Q: What does r2SCAN+U+rVV10 give for C6H10CoN2O8 (#15)?
A: The number of electrons in occupied 2p states per N atom is 3.3, the N 2p-band center vs. VBM (occupied states) is -4.74 eV, the number of electrons in occupied 1s states per H atom is 0.4, the H 1s-band center vs. VBM (occupied states) is -7.09 eV, the number of electrons in occupied 3d states per Co atom is 7.2 and the Co 3d-band center vs. VBM (occupied states) is -2.24 eV.

Q: What does r²SCAN give for La6N3S4Cl (#62)?
A: The number of electrons in occupied 3p states per S atom is 4.7, the S 3p-band center vs. VBM (occupied states) is -1.85 eV, the number of electrons in occupied 3p states per Cl atom is 5.3 and the Cl 3p-band center vs. VBM (occupied states) is -4.95 eV.

Task: estimate the r²SCAN result for PdIrRhFe (#99).
Answer: number of electrons in occupied 4d states per Pd atom 9.3 and mean energy of the filled palladium 4d states measured from the Fermi level -3.22 eV

Q: What does r²SCAN give for Rh2ScP2 (#139)?
A: The number of electrons in occupied 3d states per Sc atom is 1.9, the mean energy of the filled scandium 3d states measured from the Fermi level is -2.83 eV, the number of electrons in occupied 4d states per Rh atom is 8.4, the mean energy of the filled rhodium 4d states measured from the Fermi level is -3.79 eV, the number of electrons in occupied 3p states per P atom is 3.5 and the mean energy of the filled phosphorus 3p states measured from the Fermi level is -5.95 eV.

Task: estimate the r²SCAN result for La2FePd3As4 (P-4m2).
Answer: number of electrons in occupied 4d states per Pd atom 9.2, mean energy of the filled palladium 4d states measured from the Fermi level -3.82 eV, number of electrons in occupied 4s states per As atom 1.6, mean energy of the filled arsenic 4s states measured from the Fermi level -11.65 eV, number of electrons in occupied 4p states per As atom 3.6 and mean energy of the filled arsenic 4p states measured from the Fermi level -3.97 eV

Q: What does r²SCAN give for Al3Pd5 (#55)?
A: The number of electrons in occupied 4d states per Pd atom is 9.3, the mean energy of the filled palladium 4d states measured from the Fermi level is -3.72 eV, the number of electrons in occupied 3p states per Al atom is 2.1 and the mean energy of the filled aluminum 3p states measured from the Fermi level is -4.24 eV.

Q: What does r²SCAN give for Sc4Co7Ge6 (Im-3m)?
A: The number of electrons in occupied 4p states per Ge atom is 3.1 and the mean energy of the filled germanium 4p states measured from the Fermi level is -3.36 eV.

Q: What does r²SCAN give for Np2CaSr3N6 (#12)?
A: The number of electrons in occupied 6d states per Np atom is 1.9, the Np 6d-band center vs. VBM (occupied states) is -2.96 eV, the number of electrons in occupied 5f states per Np atom is 3.8, the Np 5f-band center vs. VBM (occupied states) is -1.18 eV, the number of electrons in occupied 2p states per N atom is 4.2 and the N 2p-band center vs. VBM (occupied states) is -2.33 eV.

Q: What does r²SCAN give for Au2Mg (#63)?
A: The number of electrons in occupied 5d states per Au atom is 9.8 and the mean energy of the filled gold 5d states measured from the Fermi level is -4.86 eV.

Task: estimate the r2SCAN+rVV10 result for C12H8Ag2FeN8 (#15).
Answer: number of electrons in occupied 2p states per N atom 3.4, N 2p-band center vs. VBM (occupied states) -5.04 eV, number of electrons in occupied 1s states per H atom 0.6 and H 1s-band center vs. VBM (occupied states) -7.09 eV

Q: What does r²SCAN give for La3As2O7Cl (#136)?
A: The number of electrons in occupied 5d states per La atom is 1.1, the La 5d-band center vs. VBM (occupied states) is -3.35 eV, the number of electrons in occupied 4f states per La atom is 0.2, the La 4f-band center vs. VBM (occupied states) is -2.45 eV, the number of electrons in occupied 4s states per As atom is 1.3 and the As 4s-band center vs. VBM (occupied states) is -7.12 eV.

Task: estimate the r²SCAN result for BaRh2Se4O12 (#13).
Answer: number of electrons in occupied 5p states per Ba atom 5.9, Ba 5p-band center vs. VBM (occupied states) -11.50 eV, number of electrons in occupied 4d states per Rh atom 7.2, Rh 4d-band center vs. VBM (occupied states) -2.02 eV, number of electrons in occupied 4p states per Se atom 2.1 and Se 4p-band center vs. VBM (occupied states) -5.86 eV